Computed values

When scheelite SrWO4 (No. 88) is calculated with B3LYP, the unit cell volume (Z = 4) is 366.7 Å³.